r2SCAN gives the (01-18) facet of LiAu3Ga3 intermetallic (R3m, rhombohedral) a surface formation energy of 0.57 J m-2.
LDA predicts that In2AlPAs2(100) (I-4m2, tetragonal) (4.2-Å-thick slab) (remark: doubtful: it includes the strain energy of another functional's geometry) has a surface formation energy of 0.68 J m-2.